crystal; method; computed lower sheet's gap [eV]; computed upper sheet's gap [eV]
WSSe on WSe2; HSE06 with r2SCAN's spin-orbit shift; 1.72; 1.90
Mo₀.₅W₀.₅S₂/WS₂ van der Waals heterostructure; HSE06 with r2SCAN's spin-orbit shift; 2.044; 2.051
PtSTe/WTe₂ van der Waals heterostructure; HSE06 with r2SCAN's spin-orbit shift; 1.139; 1.230